Simulation summary

AlCr3VTe8 (R3m); r2SCAN+rVV10; spontaneous magnetization 0.33 T; degree of spin polarisation at the Fermi energy 90 %
germanium/Si₀.₁₅₆₂₅Ge₀.₈₁₂₅Sn₀.₀₃₁₂₅ heterojunction on a (001) Ge substrate; HSE06 + SOC; conduction-band edge of Si₀.₁₅₆₂₅Ge₀.₈₁₂₅Sn₀.₀₃₁₂₅ above that of Ge 0.014 eV; valence-band edge of Ge above that of Si₀.₁₅₆₂₅Ge₀.₈₁₂₅Sn₀.₀₃₁₂₅ 0.081 eV; computed bandgap of Ge 0.716 eV; computed bandgap of Si₀.₁₅₆₂₅Ge₀.₈₁₂₅Sn₀.₀₃₁₂₅ 0.811 eV
Im-3m Nb(100) on Fm-3m NbN(100); r2SCAN+rVV10; interfacial work of separation 2.89 J/m^2; closest atomic contact across the interface 2.27 angstrom; interfacial contact potential 0.39 eV
CrLi₂O₄V (C2/m); r2SCAN+U; Li-projected mean phonon frequency 335 cm^-1; Cr-projected mean phonon frequency 316 cm^-1; V-projected mean phonon frequency 300 cm^-1; O-projected mean phonon frequency 451 cm^-1
CsO₇PaV₂ (P4/mmm); DFT-r2SCAN; me* 6.80 m_0
In4GaAlAs6 (P3m1); PET-OMAD-S+D3(BJ) (machine-learned potential) (remark: without LO-TO splitting); top zone-centre optical mode 355 cm^-1
ordered Mg₀.₂₅Hg₀.₂₅Cd₀.₅S (I4̄2m), La at the Hg position, in the growth regime where the defect forms most readily; r2SCAN+rVV10 with HSE06 band edges; ΔEf(q = +1) with the Fermi energy at the VBM -0.03 eV; ΔEf(q = 0) with the Fermi energy at the VBM 2.16 eV; ΔEf(q = -1) with the Fermi energy at the VBM 4.62 eV
Rh₆VW (P6̄m2); DFT-r2SCAN; electronic DOS at the Fermi energy 0.59 per eV per atom
Cs₂Cu₃F₁₂Sn (P2₁/c); r2SCAN shifted to the HSE06 gap; RI (long-wavelength limit) 1.47; electronic dielectric constant 2.17; refractive index at a wavelength of 589 nm 1.49; birefringence in the long-wavelength limit 0.062; birefringence Δn at 589 nm 0.069; constringence 62
Al₃CuHf₃Ni₂ (P6̄2m); DFT-r2SCAN; aluminum 3p occupation number per atom 2.5; normalized first moment of the occupied Al 3p projected density of states about EF -3.36 eV
F₁₀K₄Ni₃ (I4/mmm); r2SCAN+U; maximum on-site magnetic moment 1.74 Bohr magnetons; spontaneous magnetization 0.00 T; energy of the lowest non-ferromagnetic order relative to the ferromagnetic state -64 meV per magnetic atom
F₈Tl₂U (I4/mmm); DFT-r2SCAN; single-crystal elastic constant C11 17.0 GPa; single-crystal elastic constant C12 16.5 GPa; single-crystal elastic constant C13 19.7 GPa; single-crystal elastic constant C33 37.1 GPa; single-crystal elastic constant C44 6.2 GPa; single-crystal elastic constant C66 4.2 GPa
PTeZr₂ (R3m); DFT-r2SCAN; wavelength of the dip in reflectivity 480 nm; dip reflectance 36 %
Ni₂O₄Sr (P2₁/m); r2SCAN+U shifted to the HSE06 gap; RI (long-wavelength limit) 2.30; electronic dielectric constant 5.31; refractive index at a wavelength of 589 nm 2.55; birefringence in the long-wavelength limit 0.285; birefringence Δn at 589 nm 0.402; direct absorption edge (α = 1 μm⁻¹) 2.36 eV
Be(NO3)2 (I-42d), (211) surface; r2SCAN+rVV10 (remark: may be polar); γ_surf 0.34 J/m^2
Hf9C6As4 (P-3m1), (0001) surface; DFT-PBEsol; workfunction 5.55 eV